Calculated properties

Mg2ZnSb2 (Ibam) / PET-OMat-S (machine-learned potential) / bulk modulus K 44 GPa
Zr8AlGa (P4/m) / TM / formation energy per atom -0.20 eV/atom
CaAgSeF (P4/nmm), holes / HSE06 with spin–orbit coupling / largest ratio of power factor to scattering time at 300 K 16 ×10¹⁰ W/(m K² s) / largest ratio of power factor to scattering time at 600 K 42 ×10¹⁰ W/(m K² s) / largest ratio of power factor to scattering time at 900 K 62 ×10¹⁰ W/(m K² s)
Bi2Sb4O8Se (P-1), lattice parameters set to Bi2Sb4O8S values / r²SCAN / minimum optical phonon frequency ω_min at the Γ point (imaginary modes negative) 49.85 cm^-1
Mg4Te3Se (R3m) / r2SCAN+rVV10 shifted to the HSE06 gap / refractive index perpendicular to the c axis at 589 nm 2.36 / refractive index along the c axis at 589 nm 2.37
Y5InSn2 (I4/mcm) / r²SCAN / orbital-resolved DOS at EF for Y 4d (eV⁻¹ per Y atom) 0.65 / orbital-resolved DOS at EF for In 5s (eV⁻¹ per In atom) 0.002 / orbital-resolved DOS at EF for In 5p (eV⁻¹ per In atom) 0.16 / orbital-resolved DOS at EF for Sn 5s (eV⁻¹ per Sn atom) 0.020 / orbital-resolved DOS at EF for Sn 5p (eV⁻¹ per Sn atom) 0.16
Ti3V2O9 (C2/c) / r2SCAN+U / antiferromagnetic ordering temperature 59 K / mean-field ordering temperature 98 K / Weiss temperature 43 K / magnon bandwidth 43 meV / largest spin-wave velocity 6.3 km s⁻¹ / minimum spin-wave velocity 3.6 km s⁻¹
Pm3AgO6 (P-1) / r2SCAN shifted to the HSE06 gap (remark: 4f levels left out) / computed absorption onset energy minus bandgap 0.20 eV / photon energy hν at the 10 per micron onset of direct absorption 3.02 eV / optical absorption coefficient for vertical transitions at a wavelength of 589 nm 0.00 per μm / η_max of an ideal 0.5 μm thick solar cell (direct transitions only) 8.5 %
Y3Co2 (Cmmm) / r2SCAN with spin–orbit coupling / Co orbital moment for magnetization along the c axis 0.057 μ_B / orbital magnetic moment of cobalt with spins along the a axis 0.058 μ_B
KLaP4O12 (P2_1) / r²SCAN / K 3p electron count per atom (filled states) 6.0 / centroid of the occupied K 3p PDOS (E_VBM = 0) -10.75 eV / La 5d electron count per atom (filled states) 1.0 / centroid of the occupied La 5d PDOS (E_VBM = 0) -3.49 eV / La 4f electron count per atom (filled states) 0.2 / centroid of the occupied La 4f PDOS (E_VBM = 0) -2.22 eV
Al_Si at the SiO2/Si(001) interface, interface model with a dimer, 1.69·10¹⁴ at./cm² / r²SCAN (remark: an idealized interface; this method failed its lab check) / energy change on moving the impurity from bulk silicon to the interface -1.04 eV
Cs2PtBi2 (Cmcm) / HSE06 / theoretical density 6.858 g cm⁻³ / avg. NN distance rNN 3.120 Å / a 7.846 Å / lattice parameter b 15.09 Å / c-axis length 7.188 Å / mean bond length between the Pt site and its 4 nearest neighbours 2.749 Å
SrMoF6 (R-3) / optB88-vdW / total magnetic moment per atom 0.25 μB/atom
ScC (Pnma) / r²SCAN / total magnetic moment per atom 0.00 μB/atom
Cu2SnS3 (Cmc2_1) / r²SCAN / Pugh's ratio B/G 2.50 / P-wave velocity VP 4.89 km s⁻¹ / shear sound velocity 2.50 km s⁻¹ / average sound speed v_avg 2.80 km s⁻¹ / TD 307 K / κph,min 0.75 W/mK [measured: Cu2SnS3 (phase not stated): longitudinal speed of sound = 4.95 km/s (298 K, ultrasonic), Debye temperature = 214 K]
PtGe2O6 (Pbcn), (130)-oriented surface / r²SCAN / surface IP 7.07 eV
La2Co2Ni (C2/m) / r²SCAN / La 5d electron count per atom (filled states) 2.5 / La 5d-band center vs. EF (occupied states) -2.17 eV / La 4f electron count per atom (filled states) 0.2 / La 4f-band center vs. EF (occupied states) -1.58 eV / Co 3d electron count per atom (filled states) 7.8 / Co 3d-band center vs. EF (occupied states) -2.16 eV
Fe3InSnS2 (R-3m) / r²SCAN / plasma energy 3.10 eV / vF,rms 4.49 ×10⁵ m/s / product of resistivity and mean free path 29.2 ×10⁻¹⁶ Ω m² / lowest plasma frequency ωp 1.93 eV / maximum plasma frequency 3.55 eV / ρ × λ (best axis) 23.0 ×10⁻¹⁶ Ω m²
SrCaCoO4 (P-1) / r2SCAN+U / atomic volume 14.7 A^3/atom
TlYHgF6 (P312) / r²SCAN / Hg 5d electron count per atom (filled states) 9.9 / centroid of the occupied Hg 5d PDOS (E_VBM = 0) -4.23 eV / F 2p electron count per atom (filled states) 5.6 / centroid of the occupied F 2p PDOS (E_VBM = 0) -2.67 eV
LiAlS2 (P-3m1) / r²SCAN / formation energy per atom -1.43 eV/atom
Li3MgScZrN4 (Cm) / HSE06 / computed minimum direct band gap 2.94 eV / computed energy gap including spin-orbit interaction 2.82 eV
CrW3(PO4)6 (P1) / r2SCAN+U shifted to the HSE06 gap / long-wavelength limit of the optical refractive index n∞ 1.89 / high-frequency dielectric constant 3.58 / real part of the complex refractive index at 589 nm 1.85 / birefringence Δn at long wavelengths 0.049 / optical anisotropy Δn (589 nm) 0.079 / photon energy hν at the 1 per micron onset of direct absorption 1.65 eV
film of Ba2ZnN2 (110) [I4/mmm] on AgInS2 (101) [I-42d] / r2SCAN+rVV10 / work of interfacial separation 1.38 J/m² / shortest interfacial contact distance 2.14 Å / interface dipole potential -2.74 eV
amorphous Hf18.3Si12.2Al3.4O66.1 / r2SCAN+rVV10 (remark: a learned potential made the glass) / density (d) 6.234 g cm⁻³ / E 114.722 GPa / mean cation coordination number 5.202 / average distance between bonded atoms 1.939 Å / E_form -3.364 eV/atom
BaMg2Cl6 (P-31m) / r2SCAN+rVV10 / EFG asymmetry parameter η at the Cl site 0.11 / magnitude of CQ(Cl) 9.82 MHz / highest-frequency Cl NQR line 4.92 MHz
SrMg4In15 (P4/mmm) / r²SCAN / mean Bader basin volume V_Bader of Sr 19.1 Å³ / mean Bader basin volume V_Bader of Mg 8.5 Å³ / mean Bader basin volume V_Bader of In 29.8 Å³
HfVAl6 (P4/mmm) / PBEsol / bulk modulus K 118 GPa
orthorhombic SrNbO3 / r²SCAN / plasma frequency along the a axis 4.7 eV / b-axis plasma energy 4.7 eV / c-axis plasma frequency 4.6 eV
CuAs2F8 (C2/m) / r2SCAN+rVV10 (remark: elastically unstable) / elastic stiffness constant C46 0.1 GPa
Sr2Ca8Mg (C2/m) / r²SCAN / dNN(Ca–Mg) 3.43 Å / minimum Ca–Ca interatomic distance 3.71 Å / dNN(Sr–Ca) 3.86 Å
Mg4Ag2In (R-3m) / r²SCAN / atomic volume 20.9 A^3/atom